First-principles data

| formula | symmetry | case | method | remark | result |
|---|---|---|---|---|---|
| CsDyS4 | P4/nbm | As on S's site | HSE06 | 4f levels left out | (−1/0) acceptor level above the valence band 0.63 eV; (−1/0) acceptor level below the conduction band 1.36 eV |
| orthorhombic ordered Mg₀.₂₅Zn₀.₇₅O | Pmn2₁ | Cl atom occupying an O lattice site, Wyckoff site 2a, x = 0, y = 0.17, z = 0.62 | r²SCAN with HSE06 band edges | - | (0/+1) donor level above the valence band 3.15 eV; (0/+1) donor level below the conduction band 0.06 eV |
| monoclinic C₁₄H₈Cu₂N₆O | C2/c | vacancy on the O sublattice | DD-RSH-CAM | - | (−1/0) acceptor level above the valence band 2.39 eV; (−1/0) acceptor level below the conduction band 1.29 eV |
| rhombohedral Y₃InO₆ | R3̄ | interstitial Y | DD-RSH-CAM | further charges may be stable | (+1/+3) transition level above the valence band 4.07 eV; (+1/+3) transition level below the conduction band 2.51 eV |
| HfSiO4 | I41/amd | B on Si's site next to N on O's site | r²SCAN | B_Si–N_O(+1) has rearranged away from the named sites | (+1/+3) transition level above the valence band 0.86 eV; (−1/+1) transition level above the valence band 1.64 eV |
| cubic Ag₃NbS₄ | P4̄3m | Ho atom occupying an Ag lattice site | HSE06 | 4f levels left out | (+1/+2) double donor level above the valence band 0.26 eV; (+1/+2) double donor level below the conduction band 2.30 eV; (0/+1) donor level above the valence band 0.93 eV; (0/+1) donor level below the conduction band 1.63 eV |
| Al7BN8 | Cm | Na on B's site | r²SCAN with HSE06 band edges | further charges may be stable | (−2/−1) double acceptor level above the valence band 1.72 eV; (−2/−1) double acceptor level below the conduction band 3.36 eV |
| monoclinic MgZn₂(AsO₄)₂ | P2₁/c | vacancy on the Zn sublattice | r²SCAN with HSE06 band edges | further charges may be stable | (+1/+2) double donor level above the valence band 0.92 eV; (+1/+2) double donor level below the conduction band 3.97 eV; (0/+1) donor level above the valence band 1.03 eV; (0/+1) donor level below the conduction band 3.86 eV; (−2/−1) double acceptor level above the valence band 2.32 eV; (−2/−1) double acceptor level below the conduction band 2.57 eV |
| cubic Lu₃Al₅O₁₂ (lutetium aluminum garnet) | Ia3̄d | interstitial Lu | HSE06 | further charges may be stable | (+2/+3) triple donor level above the valence band 5.02 eV; (+2/+3) triple donor level below the conduction band 1.62 eV; (+1/+2) double donor level above the valence band 6.05 eV; (+1/+2) double donor level below the conduction band 0.59 eV |
| a-Si₂N₂O | - | S atom occupying a N site, ⟨…⟩ over sites | HSE06 | this method failed its lab check in oxides; a learned potential made the glass; the carrier often lies away from the defect; often metastable | (+1/+2) double donor level above the valence band -0.05 eV; (+1/+2) double donor level below the conduction band 4.74 eV |
| 4H-silicon carbide | - | Mg–H complex (Mg(Si)–Hᵢ) | r²SCAN | - | (0/+1) donor level above the valence band 0.00 eV; (−1/0) acceptor level above the valence band 0.42 eV |
| amorphous ZnSnO3 | - | H on O's site, mean over sites | HSE06 | this method failed its lab check; a learned potential made the glass; often metastable | (−1/+1) transition level above the valence band 2.76 eV; (−1/+1) transition level below the conduction band -0.29 eV |